{"formula": "rock-salt TiN", "sg": "Fm-3m", "xc": "MEAM (force field)", "cell volume V [Å³]": 76.33, "number of atoms in the cell": 8}
{"formula": "Ru2PtCoAl", "sg": "I4mm", "xc": "DFT-PBEsol", "cell volume V (10 atoms) [Å³]": 131.6, "volume per atom [Å³]": 13.16}
{"formula": "NaNGeO", "sg": "R3m, #160", "xc": "LAK", "cell volume V (hexagonal axes) [Å³]": 212.6, "number of atoms in the cell": 12}
{"formula": "Cs2ZrO(P2O7)", "sg": "Pnma, #62", "xc": "DFT (r2SCAN)", "cell volume V [Å³]": 1025, "number of atoms in the cell": 52}